First-principles data

| compound | symmetry | functional | remark | bulk over shear modulus | longitudinal sound speed [km/s] | transverse sound speed [km/s] | mean sound speed [km/s] | Debye temperature [K] | minimum lattice thermal conductivity [W/(m K)] | lab value |
|---|---|---|---|---|---|---|---|---|---|---|
| BaY$_2$In$_3$ | P4/mmm | r2SCAN | metallic, and in good metals electrons carry most of the heat | 1.98 | 3.55 | 1.95 | 2.17 | 208 | 0.43 | - |
| Zr$_2$As | Pnma | r2SCAN | metallic, and in good metals electrons carry most of the heat | 1.93 | 5.53 | 3.06 | 3.41 | 375 | 0.88 | - |
| Cu$_2$P$_7$ | C2/m | r2SCAN | - | 1.35 | 6.59 | 4.02 | 4.44 | 507 | 1.2 | - |
| Sc$_4$Ge$_2$C | I4/mmm | r2SCAN | metallic, and in good metals electrons carry most of the heat | 1.42 | 6.69 | 4.03 | 4.46 | 497 | 1.2 | - |
| Sr4CuIn3 | Pmm2 | r2SCAN | metallic, and in good metals electrons carry most of the heat | 1.78 | 3.17 | 1.79 | 1.99 | 183 | 0.36 | - |
| CaZnGe2N4 | I-4 | r2SCAN | - | 2.40 | 6.59 | 3.41 | 3.82 | 491 | 1.4 | - |
| Sc$_5$Ag$_4$Ga | P4/mmm | r2SCAN | metallic, and in good metals electrons carry most of the heat | 2.46 | 4.72 | 2.43 | 2.72 | 300 | 0.73 | - |
| YCu$_2$As$_2$O$_4$Te$_2$ | C2/m | r2SCAN | metallic, and in good metals electrons carry most of the heat | 1.61 | 3.82 | 2.22 | 2.47 | 281 | 0.67 | - |
| ScZrAs$_2$ | I4$_1$/amd | r2SCAN | metallic, and in good metals electrons carry most of the heat | 1.61 | 5.86 | 3.41 | 3.79 | 413 | 0.95 | - |
| La2O3 | R-3c | r2SCAN | - | 2.55 | 5.13 | 2.60 | 2.92 | 334 | 0.85 | La2O3 (P-3m1): Debye temperature 433 K |
| MnIr$_3$Al$_2$ | P4/mmm | r2SCAN | metallic, and in good metals electrons carry most of the heat | 1.86 | 5.43 | 3.04 | 3.38 | 421 | 1.1 | - |
| YMgPdIn | F-43m | r2SCAN | metallic, and in good metals electrons carry most of the heat | 4.18 | 3.91 | 1.67 | 1.88 | 202 | 0.53 | - |
| NaMg3(HAsO4)2(AsO4) | C2/c | r2SCAN | - | 1.96 | 6.67 | 3.68 | 4.10 | 549 | 1.6 | - |
| C12H32Br2CoO10 | P-1 | r2SCAN+rVV10 | - | 2.24 | 3.67 | 1.94 | 2.17 | 312 | 0.98 | - |
| RbNa$_2$AuO$_2$ | Pnnm | r2SCAN | - | 1.82 | 3.37 | 1.90 | 2.11 | 237 | 0.56 | - |
| Ba$_2$MgTe$_3$O$_{12}$ | R$\bar{3}$m | r2SCAN | - | 1.65 | 5.26 | 3.04 | 3.38 | 412 | 1.1 | - |